Computed values

Na3AmSb2 [P-3m1] was studied in r2SCAN+rVV10, where its cell volume (6 atoms) equals 162.8 Å³.

AgBiTi2O6 [R3] was studied in DFT-HSE06, where its cell volume (hexagonal axes, 30 atoms) equals 358.2 Å³.

Within PET-OMat-S (machine-learned potential), AlB2-type HfB2 [No. 191] is found to have a cell volume of 29.86 Å³ and a number of atoms in the cell of 3.

Within DFT-PBEsol, ordered CdS0.5Te0.5 [No. 59] is found to have a cell volume (8 atoms) of 186.5 Å³.

SiSn [R-3m] was studied in RPBE, where its cell volume (hexagonal axes) equals 342.5 Å³ and its number of atoms in the cell equals 12.

Within PBE+U, BaVGe3O9 [No. 188] is found to have a cell volume of 419.2 Å³ and a number of atoms in the cell of 28.

Within DFT-r2SCAN, FeInUS3 [No. 63] is found to have a cell volume (Z = 4) of 575.8 Å³.

Within DFT-r2SCAN, La2CoRuSi2 [No. 115] is found to have a cell volume of 124.4 Å³ and a number of atoms in the cell of 6.

TmFeO3 [Pnma] was studied in DFT-r2SCAN, where its cell volume equals 217.8 Å³, its number of formula units Z equals 4 and its volume per atom equals 10.89 Å³.

PbMoP2O8 [No. 15] was studied in r2SCAN+U, where its cell volume equals 1303 Å³, its number of atoms in the cell equals 96 and its volume per atom equals 13.57 Å³.

Within CHGNet 0.3.0 (machine-learned potential), AgBiCrMoO8 [No. 82] is found to have a cell volume (Z = 2) of 325.0 Å³.

Within DFT-PBE, Mg14SiBi [Amm2] is found to have a cell volume (Z = 2) of 727.4 Å³.